Computed values

revPBE+D3 run on hexagonal Na₃Sb finished: conventional cell volume (Z = 2) = 218.8 Å³
DFT (r2SCAN) run on Y2Zr4Ga3C3 (space group C2/c) finished: unit cell volume (Z = 4) = 854.4 Å³
rev-vdW-DF2 run on Sr₂Ag₂PSb (space group Amm2, No. 38) finished: unit-cell volume = 316.4 Å³, number of atoms in the cell = 12, volume per atom = 26.36 Å³
mBEEF run on calcium bismuth oxide Ca₅Bi₂O₂ (space group P4/mmm, No. 123) finished: unit cell volume (9 atoms) = 222.7 Å³
DFT (PBEsol) run on sodium indium chloride Na₂InCl₃ (space group P3̄m1, No. 164) finished: unit cell volume (Z = 1) = 146.9 Å³
DFT (PBEsol) run on Cr3N2 (space group R-3m) (remark: doubtful) finished: conventional cell volume (hexagonal axes) = 136.9 Å³, number of formula units Z = 3
SevenNet-0 (machine-learned potential) run on gold copper chloride AuCu₂Cl₃ (space group Cmc2₁, No. 36) (remark: doubtful: it relaxed to a cell whose proportions differ from the given one's by over 8%) finished: unit cell volume (Z = 4) = 508.2 Å³
DFT (r2SCAN) run on hcp Pb (space group P6₃/mmc, No. 194) finished: unit cell volume (2 atoms) = 62.22 Å³, volume per atom = 31.11 Å³